First-principles data

## Mn2Co3IrAl2 (No. 115)
DFT-r2SCAN results
volume magnetization μ_0M: 1.01 T
electron spin polarisation at ε_F: 43 %

## CsAgUS3 (No. 63)
r2SCAN+rVV10 results
volume magnetization μ_0M: 0.14 T

## La2YRh (No. 62)
DFT-r2SCAN results
volume magnetization μ_0M: 0.051 T
electron spin polarisation at ε_F: 1 %

## Mn4(P4O13)(PO4)(P2O7) (No. 2)
r2SCAN+U results
volume magnetization μ_0M: 0.40 T

## A-type Eu2O3
DFT-r2SCAN results
volume magnetization μ_0M: 1.95 T

## K3Ce3HfSe8 (No. 166)
r2SCAN+rVV10 results
volume magnetization μ_0M: 0.073 T

## Pd6PtAu3 (Pbam)
DFT-r2SCAN results
volume magnetization μ_0M: 0.11 T
electron spin polarisation at ε_F: -40 %

## YNi9Cu2 (No. 127)
DFT-r2SCAN results
volume magnetization μ_0M: 0.41 T
electron spin polarisation at ε_F: -42 %

## Nb3Mn3C (I41md)
DFT-r2SCAN results
volume magnetization μ_0M: 0.26 T
electron spin polarisation at ε_F: 11 %

## CsNpSe3 (No. 221)
r2SCAN+rVV10 results
volume magnetization μ_0M: 0.14 T
electron spin polarisation at ε_F: 100 %

## BaPd8O16 (Pc)
DFT-r2SCAN results
volume magnetization μ_0M: 0.075 T
electron spin polarisation at ε_F: 88 %

## Ti3Au2Ga (No. 123)
DFT-r2SCAN results
volume magnetization μ_0M: 0.096 T
electron spin polarisation at ε_F: 6 %